r2SCAN run on Ag5 Ca12 Mg1 (Immm, #71) finished: E above hull = 19 meV/atom, cohesive energy (E_coh) = 2.47 eV atom⁻¹, N(EF) = 0.84 per eV per atom, bare electronic specific heat coefficient γ = 35.5 mJ/(mol K²), volumetric mass density = 3.00 g/cm³
r2SCAN run on Al7 Mg5 O16 (P2/m, #10) finished: phonon entropy Sph(50 K) = 6 J/(mol K), phonon entropy Sph(100 K) = 42 J/(mol K), phonon entropy Sph(200 K) = 188 J/(mol K), phonon entropy Sph(298 K) = 350 J/(mol K), phonon entropy Sph(600 K) = 748 J/(mol K), phonon entropy Sph(1000 K) = 1081 J/(mol K)
r2SCAN run on As1 O3 Y1 (R3m, #160) finished: phonon entropy Sph(50 K) = 11.5 J/(mol K), phonon entropy Sph(100 K) = 35.0 J/(mol K), phonon entropy Sph(200 K) = 78.5 J/(mol K), phonon entropy Sph(298 K) = 114.0 J/(mol K), phonon entropy Sph(600 K) = 189.5 J/(mol K), phonon entropy Sph(1000 K) = 250.5 J/(mol K)
r2SCAN run on Ag6 Al3 Sr2 (R-3c, #167) finished: E above hull = 0.0 meV/atom, cohesive energy (E_coh) = 3.16 eV atom⁻¹, N(EF) = 0.34 per eV per atom, bare electronic specific heat coefficient γ = 8.7 mJ/(mol K²), volumetric mass density = 6.44 g/cm³